Task: estimate the HSE06 result for Ca4Bi4O8IBr2Cl (space group P1).
Answer: volume of the unit cell 407.4 Å³ and number of atoms in the cell 20

Q: What does optB86b-vdW give for Co7Al (space group Fm-3m)?
A: The cell volume (Z = 4) is 345.3 Å³.